First-principles data

formula; symmetry; case; functional; remark; result
Ce6Mg23Si; Fm-3m; -; DFT (r2SCAN); -; "magnetic moment at the Ce site 1.04 μB; magnetic moment at the Si site -0.04 μB"
Sn2Ge3; C2/m; -; DFT (LDA); -; calculated band-gap energy 0.00 eV
tetragonal BaRhCoP2; I-4m2; using the BaRhCoAs2 cell parameters; DFT (r2SCAN); -; minimum optical phonon frequency ω_min at the Γ point (imaginary modes negative) 66.21 cm^-1
amorphous Sn70Zn30 oxide; -; -; r2SCAN+rVV10; a learned potential made the glass; density ρ 6.37 g/cm3
orthorhombic Ta4W3Rh; Pmmm; -; DFT (r2SCAN); -; ΔHf -0.22 eV per atom
Pt2Pd3Si4; P3m1; -; WC; doubtful: it includes the strain energy of another functional's geometry; ΔHf -0.36 eV per atom
tetragonal HfRu2Ti; P4/mmm; -; rSCAN; -; ΔHf -0.80 eV per atom
zircon (ZrSiO4); -; H_i–Al_Si; DFT (r2SCAN); -; "metastable (0/-1) CTL above the VBM 5.29 eV; metastable (-1/-2) CTL above the VBM 3.35 eV"
rhombohedral Y2Ga3Al3; R-3m; -; DFT (r2SCAN); -; "unscreened free-electron (Drude) plasma energy 3.50 eV; minimum unscreened ħω_p over polarizations 3.30 eV; first (lowest) plasmon energy 14.39 eV; Q_LSP (−ε′/ε″) at 633 nm 0.29; solar absorptivity of the opaque material 33 %; daylight transmittance of a 10 nm film 14 %"
Sc4TeSe2; Cmcm; -; DFT (r2SCAN); -; "CIELAB lightness L* 76; redness (a*) -2; CIE b* 15; CIELAB chroma C* 15"
triclinic Ta3Nb5AlGaGe2; P1; -; hybrid DFT (HSE06); -; ΔHf -0.40 eV per atom
tetragonal Cr3B2; P4/mbm; -; DFT (r2SCAN); -; ΔHf -0.31 eV per atom
Ca2Fe2O5; Pnma; neutral Fe vacancy, site 4a at 0 0 0, Fe-rich; r2SCAN+U; -; formation energy 5.66 eV
orthorhombic Al2GeO4; Ama2; -; DFT (r2SCAN); signs depend on the cell's orientation; "piezoelectric tensor component e15 0.04 C m⁻²; piezoelectric tensor component e24 0.37 C m⁻²; piezoelectric tensor component e31 0.40 C m⁻²; piezoelectric tensor component e32 0.76 C m⁻²; piezoelectric tensor component e33 0.48 C m⁻²"
rhombohedral MgCd3Te8; R-3; temperature: 900, bands: hse06, carriers: electrons, doping: 19; perturbation theory (r2SCAN); -; high-frequency dielectric constant used as input to AMSET 11.6
TiSeF8; P21/c; -; r2SCAN+rVV10; -; calculated minimum vertical gap between the valence and conduction bands 4.63 eV